Simulation summary

When LaPdIn in P-62m is calculated with r2SCAN meta-GGA, the elastic compliance sum S<sub>11</sub> + S<sub>12</sub> at 0 K is 16.2 1/TPa, the elastic compliance constant s<sub>13</sub> at T = 0 K is -11.2 1/TPa and the elastic compliance constant s<sub>33</sub> at T = 0 K is 25.1 1/TPa.

We ran r2SCAN meta-GGA on ordered Zr<sub>0.5</sub>Ti<sub>0.5</sub>N in P4/mmm, no. 123 and found that its elastic compliance sum S<sub>11</sub> + S<sub>12</sub> at 0 K is 1.63 1/TPa, its elastic compliance constant s<sub>13</sub> at T = 0 K is -0.36 1/TPa and its elastic compliance constant s<sub>33</sub> at T = 0 K is 1.96 1/TPa.

We ran r2SCAN meta-GGA on scandium(III) selenide in Fddd, no. 70 and found that its elastic compliance constant s<sub>11</sub> at T = 0 K is 13.9 1/TPa, its elastic compliance constant s<sub>22</sub> at T = 0 K is 10.5 1/TPa, its elastic compliance constant s<sub>33</sub> at T = 0 K is 10.7 1/TPa, its elastic compliance constant s<sub>12</sub> at T = 0 K is -2.84 1/TPa, its elastic compliance constant s<sub>13</sub> at T = 0 K is -3.69 1/TPa and its elastic compliance constant s<sub>23</sub> at T = 0 K is -1.11 1/TPa.

We ran r2SCAN meta-GGA on H<sub>4</sub>Na<sub>2</sub>Pt in I4/mmm, no. 139 and found that its elastic compliance sum S<sub>11</sub> + S<sub>12</sub> at 0 K is 18.5 1/TPa, its elastic compliance constant s<sub>13</sub> at T = 0 K is -4.10 1/TPa and its elastic compliance constant s<sub>33</sub> at T = 0 K is 23.2 1/TPa.

We ran r2SCAN meta-GGA on Zn3WN4 in Pmn21 and found that its elastic compliance constant s<sub>11</sub> at T = 0 K is 5.46 1/TPa, its elastic compliance constant s<sub>22</sub> at T = 0 K is 5.53 1/TPa, its elastic compliance constant s<sub>33</sub> at T = 0 K is 4.66 1/TPa, its elastic compliance constant s<sub>12</sub> at T = 0 K is -2.08 1/TPa, its elastic compliance constant s<sub>13</sub> at T = 0 K is -1.29 1/TPa and its elastic compliance constant s<sub>23</sub> at T = 0 K is -1.28 1/TPa.